DFT results

Within the RPA on the volume (on r²SCAN's orbitals), Ba4BiAsO (space group I4mm) is found to have a volume by the RPA of 35.01 Å³ per atom.
Within the RPA on the volume (on r²SCAN's orbitals), Li4P2O8·4H2O (space group P21/c) is found to have a volume by the RPA of 9.40 Å³ per atom.
Within the RPA on the volume (on r²SCAN's orbitals), MnCoSi2 (space group P21) is found to have a volume by the RPA of 11.29 Å³ per atom.